compound  space group  theory  CIE 1976 lightness  a*  b* (CIELAB color)  CIELAB chroma
La2Ag2Sn3  Cmcm  r2SCAN  77  1  -1  2
Zr2NiIr  P21/m  r2SCAN  79  -1  6  6